Computed values

| Formula | Symmetry | Method | Result |
|---|---|---|---|
| Zr10AuBi6 | P-31m | r2SCAN | ωp 2.28 eV; rms band velocity at the Fermi level 2.65 ×10⁵ m/s; ρλ 27.7 ×10⁻¹⁶ Ω m²; minimum plasma frequency 1.87 eV; maximum plasma energy ħω_p 2.93 eV; ρ × λ (best axis) 18.1 ×10⁻¹⁶ Ω m² |
| BaYPd8B2 | P6/mmm | r2SCAN | ωp 3.46 eV; rms band velocity at the Fermi level 5.44 ×10⁵ m/s; ρλ 24.1 ×10⁻¹⁶ Ω m²; minimum plasma frequency 2.75 eV; maximum plasma energy ħω_p 4.57 eV; ρ × λ (best axis) 15.2 ×10⁻¹⁶ Ω m² |
| CrNi5 | Cmmm | r2SCAN | ωp 3.97 eV; rms band velocity at the Fermi level 2.54 ×10⁵ m/s; ρλ 9.06 ×10⁻¹⁶ Ω m²; minimum plasma frequency 3.55 eV; maximum plasma energy ħω_p 4.46 eV; ρ × λ (best axis) 7.50 ×10⁻¹⁶ Ω m² |
| NbFeRuSn | F-43m | r2SCAN | ωp 2.52 eV; rms band velocity at the Fermi level 3.47 ×10⁵ m/s; ρλ 27.8 ×10⁻¹⁶ Ω m² |